Calculated properties

Q: What does PBEsol give for Cr3Mn4 (space group I4/mmm)?
A: The unit-cell volume is 149.9 Å³, the number of atoms in the cell is 14 and the volume per atom is 10.71 Å³.

Task: estimate the r²SCANh result for tetragonal Ag2BeGeS4 (space group #82).
Answer: unit-cell volume 315.7 Å³ and number of formula units Z 2

Task: estimate the r2SCAN result for Cu3O (space group P-31m).
Answer: unit-cell volume 85.70 Å³ and number of formula units Z 2

Task: estimate the PET-MAD-S 1.6 (machine-learned potential) result for rhombohedral MgCdZn5O7 (space group #160).
Answer: unit-cell volume (hexagonal axes) 518.7 Å³ and number of atoms in the cell 42